Calculated properties

| Crystal | Symmetry | Theory | Remark | Total spin moment [μB per formula unit] |
|---|---|---|---|---|
| triclinic RuAsP₃ | P1 | r2SCAN+rVV10 | - | 0.00 |
| wüstite (FeO) | - | r2SCAN+D3 | in its own antiferromagnetic order | 0.00 |